AgSrCO3F (P-6m2) / GGA-PBEsol / unit cell volume (Z = 1): 103.6 Å³
Pb3VTi (Cmce) / GGA-PBE / unit-cell volume: 905.6 Å³ / number of atoms in the cell: 40
CdCl2-type CoCl2 / LDA / unit cell volume (hexagonal axes): 165.1 Å³ / number of atoms in the cell: 9
Pt6Ni2B (Fm-3m) / r²SCAN / unit cell volume (Z = 4): 505.8 Å³ / volume per atom: 14.05 Å³